Calculated properties

According to HSE06, Ba3S4I2 (C2/c, monoclinic) has a calculated band gap of 3.25 eV.
At the HSE06 level, FeGeOTe (P4/nmm, tetragonal) shows a calculated band gap of 0.18 eV.
At the G₀W₀@r2SCAN, plus r2SCAN's shift by spin-orbit coupling level, corundum-type Mg4Ta2O9 (on the r2SCAN structure) shows a calculated band gap of 6.88 eV.
According to GW (G₀W₀@r2SCAN), Ba2BiInSe5 (Cmc21, orthorhombic) has a calculated band gap of 2.08 eV. When Ba2BiInSe5 (Cmc21) is measured, the band gap is 1.4 eV.
At the LDA level, Pb3CdSSe3 (Imm2, orthorhombic) shows a calculated band gap of 0.70 eV.
According to HSE06, C11H11NO6 (P-1) has a calculated band gap of 3.89 eV.
At the DD-RSH-CAM with spin-orbit coupling level, As2Se5 (Fdd2) shows a calculated band gap of 3.00 eV.
At the GW (G₀W₀@r2SCAN) level, ullmannite-type IrSbSe (P213) shows a calculated band gap of 1.77 eV.
According to HSE06, ordered CdS0.5Te0.5 (R3m, rhombohedral) (R3m order with 12% unlike pairs) has a calculated band gap of 0.75 eV.
According to HSE06, Ca8Bi3AsO2 (Amm2, orthorhombic) has a calculated band gap of 1.64 eV.
At the r2SCAN+rVV10 level, Cs2PtAu2 (Cmce, orthorhombic) shows a calculated band gap of 0.00 eV.
At the HSE06 level, PtLi8 (I4/mmm, tetragonal) shows a calculated band gap of 0.00 eV.